Calculations on LaPdSn2 in Cmcm with DFT (r2SCAN) yield a cell volume (16 atoms) of 405.9 Å³.